1. F7PbSb (P-1, triclinic), ion: F, by: vacancy, directions: 1: a search for hops corrected in HSE06 (with a learned potential, which alone relaxed some or all structures) (remark: here with no correction for the supercell's size) migration barrier for F by vacancies along the easiest path, by HSE06 0.17 eV